Computed values

## Cu5TeY (P4/mmm)
HISS results
calculated bandgap: 0.00 eV

## InN4Sc2Y (Pmm2), under biaxial strain of +2% in the (010) plane, other dimensions fixed
SCAN0 results
calculated bandgap: 2.78 eV